First-principles data

Formula; Symmetry; Functional; Remark; Result
hexagonal GaLaPt; No. 194; SevenNet-l3i5 (machine-learned potential); -; conventional cell volume (6 atoms) 137.4 Å³
LaSr3Pd; I4mm; OFR2; -; cell volume (Z = 2) 429.4 Å³
kesterite-type Cu2GeTe4Zn; -; DFT (PBEsol); -; unit cell volume (16 atoms) 426.0 Å³
trigonal Pt9Ti2Zr; No. 164; DFT (PBEsol); -; "volume of the conventional unit cell 182.5 Å³; number of atoms in the cell 12"
monoclinic Al2NiPd; No. 11; DFT (PBE); -; "unit cell volume (8 atoms) 109.1 Å³; volume per atom 13.63 Å³"
monoclinic CuC4N2H4Cl2; No. 12; rVV10; -; "unit cell volume (26 atoms) 299.9 Å³; volume per atom 11.53 Å³"
Sc4TaC4; C2/m; DFT (r2SCAN); -; "conventional cell volume 496.8 Å³; number of atoms in the cell 36"
Li2MnO2; P-3m1; DFT (PBEsol); -; "unit cell volume (Z = 1) 45.48 Å³; volume per atom 9.095 Å³"
tetragonal InNaSe; No. 123; DFT (PBE); -; "volume of the unit cell 95.85 Å³; number of atoms in the cell 3"
trigonal AlInPSb; No. 156; SevenNet-l3i5 (machine-learned potential); -; "conventional cell volume 111.1 Å³; number of formula units Z 1"
IrNiCu2; P4mm; SevenNet-l3i5 (machine-learned potential); -; cell volume V (4 atoms) 50.11 Å³
cubic AgF6K2Na; No. 225; SevenNet-0 (machine-learned potential); -; conventional cell volume (40 atoms) 652.0 Å³
cubic Cu4N12OSb6; No. 217; DFT (r2SCAN); -; "unit cell volume 707.3 Å³; number of formula units Z 2"
RbSn2AsBr2; P-6m2; PET-OMAD-S (machine-learned potential); -; "volume of the unit cell 186.2 Å³; number of formula units Z 1"
PrAuSbAs; P4/nmm; DFT (r2SCAN); -; "volume of the conventional unit cell (8 atoms) 191.0 Å³; volume per atom 23.88 Å³"
tetragonal AlF6Rb3; No. 87; PET-MAD-S 1.6 (machine-learned potential); -; "unit cell volume (Z = 2) 344.8 Å³; volume per atom 17.24 Å³"
Al8P3NAs4; R3m; revPBE; -; "volume of the unit cell (hexagonal axes) 1008 Å³; number of formula units Z 3"
TaNb2W3; P2/m; DFT (r2SCAN); -; "cell volume V 101.1 Å³; number of atoms in the cell 6"
A15 IrV3; No. 223; DFT (PBE); -; "cell volume 109.4 Å³; number of formula units Z 2"
orthorhombic IrSiTa; No. 62; DFT (r2SCAN); -; "cell volume V 176.0 Å³; number of atoms in the cell 12; volume per atom 14.67 Å³"
orthorhombic CoMnNb; No. 63; DFT (r2SCAN); -; "cell volume V 329.5 Å³; number of formula units Z 8"
K2Au2SnS4; P-1; DFT (r2SCAN); -; "volume of the conventional unit cell (18 atoms) 496.4 Å³; volume per atom 27.58 Å³"
FeCoO4; Imm2; hybrid DFT (HSE06); doubtful; unit cell volume (Z = 4) 204.9 Å³
cubic AsAuCaSr; No. 216; hybrid DFT (HSE06); -; "volume of the unit cell 415.0 Å³; number of atoms in the cell 16"
AgPt3Cu2Al10; Amm2; EAM (force field); -; "volume of the conventional unit cell 487.9 Å³; number of atoms in the cell 32"
rhombohedral BiLi12O16Ta3; No. 160; DFT (r2SCAN); -; unit-cell volume (hexagonal axes, Z = 3) 913.7 Å³
tetragonal Mg6O8V; No. 139; r2SCAN+U; -; unit cell volume (30 atoms) 296.4 Å³
tetragonal Bi2GeTe4; No. 119; DFT (r2SCAN); -; "volume of the unit cell (14 atoms) 470.5 Å³; volume per atom 33.61 Å³"
hexagonal AlFe4N2Sc; No. 187; MACE-MPA-0 (machine-learned potential); not the ground state; volume of the unit cell (8 atoms) 87.51 Å³
orthorhombic AsCsKMg2Sb; No. 44; DFT (LDA); -; "cell volume V 723.7 Å³; number of formula units Z 4; volume per atom 30.15 Å³"
monoclinic GaIr2Sn3Sr2; No. 8; DFT (r2SCAN); -; conventional cell volume (Z = 2) 378.6 Å³
K3Nb2BiO9; P-3m1; DFT (r2SCAN); -; "cell volume V 199.0 Å³; number of atoms in the cell 15; volume per atom 13.26 Å³"